Calculated properties

## Lu$_2$CoAl$_3$ (P6$_3$/mmc)
DFT-PBE results
volume of the unit cell: 215.6 Å³
number of formula units Z: 2

## Ta$_2$TiC$_3$ (I4/mmm)
DFT-r2SCAN results
cell volume: 129.8 Å³
number of atoms in the cell: 12